formula & symmetry & theory & result \\
\hline
MoCr3Al2C2 & P3m1 & PBEsol & unit-cell volume 91.05 Å³; number of formula units Z 1 \\
Al5P3As2 & R3m & GFN1-xTB (tight binding) & unit-cell volume (hexagonal axes) 643.6 Å³; number of atoms in the cell 30 \\
AlGaN2 & R-3m & r2SCAN & unit-cell volume (hexagonal axes, 12 atoms) 105.9 Å³ \\
MnAu3B & Pmmn & r2SCAN & unit-cell volume 281.0 Å³; number of atoms in the cell 20; volume per atom 14.05 Å³ \\